Ag5 Al1 F8 (I$\bar{4}$)
functional: r2SCAN
unit-cell volume: 447.4 Å³
number of formula units Z: 2
volume per atom: 15.98 Å³

RaPdCl6 (R-3m)
functional: PBEsol
unit cell volume (hexagonal axes, 24 atoms): 610.4 Å³

As1 Cl1 Ta1 (R3m)
functional: LDA
unit-cell volume (hexagonal axes, Z = 3): 169.9 Å³

C1 Sn9 (R3m)
functional: r²SCAN+rVV10+SOC
conventional cell volume (hexagonal axes): 931.1 Å³
number of formula units Z: 3

Li2GeTe3 (P1)
functional: MACE-MPA-0 (machine-learned potential)
volume of the conventional unit cell (Z = 2): 353.5 Å³
volume per atom: 29.46 Å³

rock-salt europium monoxide
functional: vdW-DF2
conventional cell volume (8 atoms): 139.1 Å³

Ga1 In1 S1 Se1 (P3m1)
functional: PBE+D3(BJ)
unit cell volume: 202.6 Å³
number of formula units Z: 2

germanium selenide (GeSe) (R$\bar{3}$m)
functional: r²SCAN+rVV10
unit cell volume (hexagonal axes): 284.2 Å³
number of atoms in the cell: 12

Ca5Ge3H (I4/mcm)
functional: r2SCAN
unit-cell volume: 860.4 Å³
number of atoms in the cell: 36

molybdenum (Mo) (Im$\bar{3}$m)
functional: PBE
unit cell volume: 31.52 Å³
number of atoms in the cell: 2

O15 Te3 W2 (R$\bar{3}$c)
functional: r2SCAN
cell volume (hexagonal axes): 1440 Å³
number of formula units Z: 6

SrRuNi3O8 (R-3m)
functional: r2SCAN
unit cell volume (hexagonal axes): 511.1 Å³
number of formula units Z: 3

HfAl2Ga (F222)
functional: MACE-MPA-0 (machine-learned potential)
cell volume (Z = 4): 268.2 Å³

Co1 Fe6 Ni2 Si3 (Imm2)
functional: r2SCAN
unit cell volume (24 atoms): 265.1 Å³

tantalum arsenide (TaAs) (I4$_1$md)
functional: PBEsol
unit cell volume: 136.7 Å³
number of atoms in the cell: 8
volume per atom: 17.08 Å³

Au2 Cu1 Te4 V1 (P$\bar{4}$2m)
functional: r2SCAN
remark: doubtful: two programs disagree under PBEsol
unit cell volume: 230.3 Å³
number of formula units Z: 1

Ge1 Sb2 Se4 (R3m)
functional: optB88-vdW
cell volume (hexagonal axes, 21 atoms): 577.7 Å³

La3Ti2AlO9 (P4/mmm)
functional: MACE-MPA-0 (machine-learned potential)
volume of the unit cell (Z = 1): 179.5 Å³

Al1 As3 In2 (P3m1)
functional: PBE+D3(BJ)
unit cell volume: 160.5 Å³
number of atoms in the cell: 6

BaSrZr2O6 (Imm2)
functional: rigid-ion Morse (force field)
cell volume: 290.5 Å³
number of formula units Z: 2

GaPSe4 (I-4)
functional: RPBE
unit-cell volume (Z = 2): 366.9 Å³

Hg2 S4 Sn1 Zn1 (I$\bar{4}$2m)
functional: HSE06
unit cell volume: 414.9 Å³
number of formula units Z: 2

Al35MoN36 (Cm)
functional: HSEsol
unit cell volume (Z = 2): 1489 Å³
volume per atom: 10.34 Å³

Li1 O4 Sb1 Zn1 (I$\bar{4}$)
functional: PET-OMAD-S+D3(BJ) (machine-learned potential)
volume of the conventional unit cell (14 atoms): 189.9 Å³